MACE-MPA-0 (machine-learned potential) gives K5AuP2 (R-3m) a bulk modulus of 21 GPa.
EAM (force field) gives Pt5Co2Fe (Cmmm, no. 65) a bulk modulus of 253 GPa.
r2SCAN+rVV10 predicts that Ga2SbAs (I-42d, no. 122) has a bulk modulus of 64 GPa.
DFT-PBEsol gives AlFrTe2 (P6_3/mmc, no. 194) a bulk modulus of 34 GPa.
DFT-r2SCAN predicts that Lu3CuO6 (P-1) has a bulk modulus of 168 GPa.
DFT-r2SCAN gives AgLa3GeS7 (P6_3, no. 173) a bulk modulus of 65 GPa.
r2SCAN+U predicts that VFeTm4O10 (P1, no. 1) has a bulk modulus of 161 GPa.
DFT-r2SCAN predicts that SnIn5SrBa4 (P-6m2, no. 187) has a bulk modulus of 31 GPa.